Computed values

Mg3Zn4O7 [C2], N substituting for O (site 3 of 4), 1 in 14
functional: HSE06
remark: doubtful: it includes the strain energy of another functional's geometry
ΔE_sub: 5.5 eV

SrAgCu [I-4m2, #119], Pt(Cu) center, 1 out of 10
functional: HSE06
ΔE_sub: -1.3 eV

K2NbSnO6 [Fm-3m, #225], Pb(Sn) center, 1 out of 4
functional: PET-OMat-S (machine-learned potential)
ΔE_sub: 2.7 eV

Ag7In [Fm-3m, #225], Pb(In) center, 1 out of 4
functional: BEEF-vdW
remark: doubtful: it includes the strain energy of another functional's geometry
ΔE_sub: 0.6 eV

barium disilicide [P4_332, #212], Na(Si) center, 1 out of 16
functional: vdW-DF-C09
remark: doubtful: it includes the strain energy of another functional's geometry
ΔE_sub: 1.3 eV

barium yttrium oxide [Cmcm, #63], La(Ba) center, 1 out of 4
functional: r²SCAN
ΔE_sub: -0.1 eV

Mn2Ni9Sb [P4/mmm, #123], Sn(Sb) center, 1 out of 4
functional: r²SCAN
remark: doubtful
ΔE_sub: -0.1 eV

Ag3NO3Se [R3c, #161], Ge(N) center, 1 out of 4
functional: PET-OMat-S (machine-learned potential)
ΔE_sub: -0.9 eV

W3Mo3Al2 [Pmm2, #25], Mn(W) center (site 1 of 2), 1 out of 12
functional: PBEsol
ΔE_sub: 0.4 eV

hexagonal mercuric oxide, Se(Hg) center, 1 out of 12
functional: LDA
remark: doubtful: it includes the strain energy of another functional's geometry
ΔE_sub: 0.9 eV

Rh2Al5 [P6_3/mmc, #194], Zn(Al) center (next to 8 Al and 4 Rh), 1 out of 20
functional: r²SCAN
ΔE_sub: 0.6 eV

B2 PdAl, Mo(Pd) center, 1 out of 16
functional: TM
remark: doubtful: it includes the strain energy of another functional's geometry
ΔE_sub: 1.5 eV

IrRh4 [R-3m, #166], Co(Rh) center (next to 3 Ir and 9 Rh), 1 out of 28
functional: r²SCAN+rVV10
remark: doubtful: it includes the strain energy of another functional's geometry
ΔE_sub: 0.2 eV

AgCuCdGeSe4 [I-4, #82], Au(Ag) center, 1 out of 4
functional: HSE06
ΔE_sub: 0.6 eV

Zr2Ti3Si4 [P2_1/c, #14], In(Si) center (next to 1 Si, 5 Ti and 3 Zr), 1 out of 16
functional: vdW-DF-C09
remark: doubtful: it includes the strain energy of another functional's geometry
ΔE_sub: 2.6 eV

GeAs2Te4 [R-3m, #166], Cl(Te) center (6-fold site), 1 out of 16
functional: MACE-MPA-0 (machine-learned potential)
remark: doubtful: it includes the strain energy of another functional's geometry
ΔE_sub: -0.5 eV

Sn2S3Se [P3m1, #156], As(S) center (site 4 of 6), 1 out of 18
functional: MACE-MPA-0+D3(BJ) (machine-learned potential)
ΔE_sub: 1.7 eV

Ca2ScRh7P3 [I-4m2, #119], La(Ca) center, 1 out of 4
functional: HSE06
ΔE_sub: -1.0 eV